Task: estimate the r2SCAN+rVV10 result for the cubic ScNiBi(110)/orthorhombic In4Te3(010) interface.
Answer: work of separation 1.23 J/m², shortest distance across 2.56 Å and interface dipole -0.53 eV